crystal  symmetry  case  theory  longest Te–neighbour distance in the first coordination sphere [Å]  perpendicular strain ε⊥ along the (010) normal [%]
Tl3YAc2Te6  C2/m  -1% biaxial strain in the (010) plane  HSE06 hybrid DFT  3.617  0.672